Formula, Symmetry, Theory, Result
Pt4Bi3Sb5, "R3, No. 146", PBE, unit-cell volume (hexagonal axes) 885.5 Å³; number of formula units Z 3; volume per atom 24.60 Å³
Ta4Ir5Sb5, "I-4, No. 82", PBEsol, cell volume 580.0 Å³; number of formula units Z 2
Zr4SnSiC2, "P-6m2, No. 187", r²SCAN, cell volume 137.1 Å³; number of formula units Z 1
Sc2Fe3Si3, "P4/nmm, No. 129", r²SCAN, volume of the conventional unit cell 238.1 Å³; number of atoms in the cell 16
AgNiIn2, "P3m1, No. 156", rSCAN, unit cell volume (4 atoms) 76.46 Å³; volume per atom 19.11 Å³
BaRhSbO6, "P312, No. 149", HSE06, unit cell volume 137.6 Å³; number of atoms in the cell 9; volume per atom 15.29 Å³
BaCa2Zn2, "Cmmm, No. 65", PET-OMat-S (machine-learned potential), unit cell volume 336.5 Å³; number of atoms in the cell 10
Ca2La4Ni3N6, "I4mm, No. 107", r²SCAN, conventional cell volume 501.0 Å³; number of formula units Z 2